r²SCAN run on scandium iron silicide ScFe4Si2 [Pnnm, no. 58], (010)-oriented surface, half a plane of Sc termination above Fe finished: magnetic moment within the atomic spheres of the uppermost Fe atoms = 2.82 μB